DFT results

* NbGaSr2O6 [I4/m], (100) face, outermost layer half a layer of O, subsurface half a layer of O and Sr2GaNbO2: r²SCAN O surface-atom displacement along the outward normal, referenced to the slab center -0.15 Å
* In3ZnNi12 [P4/mmm]: r²SCAN saturation magnetisation μ_0M_s 0.25 T, electron spin polarisation at εF -62 %
* IrGe4 [Ccce]: r²SCAN avg. Bader charge (Ir) -1.02 e, avg. Bader charge (Ge) 0.25 e
* Y2Ag2Zn15 [R-3m]: r²SCAN dip position in the reflection spectrum 600 nm, reflectivity at the bottom of the spectral dip 54 %
* LaClAt2 [R3m]: PET-MAD-S 1.6+D3(BJ) (machine-learned potential) volume per atom 39.5 Å^3/atom
* ScBaGe [P4/nmm]: r²SCAN free-carrier plasma energy without interband screening 1.91 eV, minimum unscreened ħω_p over polarizations 1.81 eV, lowest plasmon frequency 10.56 eV, opaque-surface solar absorptance α_sol 60 %, daylight transmittance of a 10 nm film 30 %, width of the hyperbolic frequency range 0.00 eV
* SrTa2O6 [Pnma]: r²SCAN αe 3.17, conduction-band polaron binding energy 245 meV, polaron-renormalized electron effective mass 2.6 mₑ, Fröhlich coupling constant α for holes 7.85, effective longitudinal optical phonon frequency 75 meV
* Wadsley–Roth Nb9O25P [I-4], O_i, growth conditions giving the lowest defect formation energy: r2SCAN with HSE06 band edges (remark: By its imaginary polar vibration the perfect crystal would distort at 0 K, and these numbers are for the undistorted form) formation energy with the Fermi level at midgap 1.98 eV
* CsSmC2O6 [C2/c], V_Cs: r2SCAN with HSE06 band edges (remark: further charges may be stable; 4f levels left out) E(-/0) - E_VBM 1.51 eV, E_CBM - E(-/0) 4.53 eV
* AuGeAs [C2]: HSE06 + SOC σ/τ (undoped, 300 K) 0.00030 ×10¹⁸ per Ω m s, σ/τ (undoped, 600 K) 0.086 ×10¹⁸ per Ω m s, σ/τ (undoped, 900 K) 0.82 ×10¹⁸ per Ω m s
* a-Ga–Ge–S (20 at.% Ga, 18 at.% Ge and 62 at.% S): r2SCAN+rVV10 (remark: a learned potential made the glass) density d 3.14 g/cm^3
* Ti3AlC2 [P63/mmc], -3% biaxial strain in the (11-20) plane, other dimensions held: HSE06 calculated Eg 0.00 eV [measured: unstrained Ti3AlC2 (MAX phase, P63/mmc): band gap = 0 eV (a metal, no gap)]
* Ru2TbGe2 [I4/mmm]: r²SCAN volume-specific absorption cross-section σ_abs/V of a small sphere in H₂O (400–700 nm) 17 μm²/μm³, volume-specific absorption cross-section σ_abs/V of a small sphere in H₂O (700–1350 nm) 8.1 μm²/μm³
* SrAu6Ga4 [P-6m2]: r²SCAN first-neighbor distance r(Au–Ga) 2.56 Å, first-neighbor distance r(Sr–Au) 3.35 Å
* Er3Si5/silicon (100), with Au segregated at the interface: r²SCAN specific interface energy γi 0.63 J/m²
* SnSrBaO4 [Cmcm]: r²SCAN average ion-clamped dielectric constant 3.83
* Ag3FrF6 [P1]: r²SCAN hole effective mass mh* at 16° to the [10−1] axis 1.6 mₑ, hole mass 16° off the (010) normal 3.2 mₑ, mh* along [101] 33 mₑ
* K2Pb3C3O9F2 [P6_3/mmc]: r2SCAN and r2SCAN+rVV10 electronic part of the relative permittivity (εel) 3.38, ε0 − ε∞ 21.5, refractive index (RI) 1.84, birefringence 0.225, reflectance R (hν < Eg) 0.087, αe 29.2 Å³ per formula unit
* Ge in Cu at 750 K: r²SCAN ΔG_seg at grain boundaries -0.381 eV, segregation energy at the most favorable site -0.565 eV, volume misfit of the solute atom 3.679 Å^3
* Al6Pd [Cmcm]: r²SCAN first-neighbor distance r(Pd–Al) 2.55 Å
* GaRhTi2 [P4/mmm]: r²SCAN titanium 3d density of states at the Fermi energy per eV per titanium atom 1.03, rhodium 4d density of states at the Fermi energy per eV per rhodium atom 0.59, gallium 4s density of states at the Fermi energy per eV per gallium atom 0.058, gallium 4p density of states at the Fermi energy per eV per gallium atom 0.26
* MgAl3SiO6(BO3) [Pnma]: r2SCAN + SOC spin-splitting energy ΔE (VB) 0.00 meV, k-linear spin-splitting coefficient of the valence band 0.00 eV Å, spin-splitting energy ΔE (CB) 0.00 meV, conduction-band spin-splitting coefficient α 0.00 eV Å
* YbOsO3 [Cmcm]: r²SCAN R(450 nm) 18 %, R(550 nm) 18 %, R(633 nm) 21 %, R(650 nm) 20 %
* WMoSe2S2 [P-6m2]: r2SCAN+rVV10 energy above the convex hull 13 meV atom⁻¹, atomization energy per atom 5.15 eV per atom, ρ_calc 7.19 g/cm^3, formation energy per atom including spin-orbit coupling -0.808 eV per atom